Calculated properties

We ran r2SCAN on SiO2 (space group Ia-3d) and found that its nearest-neighbour bond length d(Si–O) is 1.61 angstrom.
We ran r2SCAN on BaCaTi2O6 (space group Amm2) and found that its nearest-neighbour bond length d(Ti–O) is 1.78 angstrom, its nearest-neighbour bond length d(Ca–O) is 2.37 angstrom and its nearest-neighbour bond length d(Ba–O) is 2.63 angstrom.
When monoclinic PtGeSe$_{4}$ (space group No. 12) is calculated with r2SCAN+rVV10, the nearest-neighbour bond length d(Pt–Se) is 2.50 angstrom and the nearest-neighbour bond length d(Ge–Se) is 2.53 angstrom.
We ran r2SCAN+rVV10 on monoclinic YGaF$_{6}$ (space group No. 12) and found that its nearest-neighbour bond length d(Ga–F) is 1.86 angstrom and its nearest-neighbour bond length d(Y–F) is 2.15 angstrom.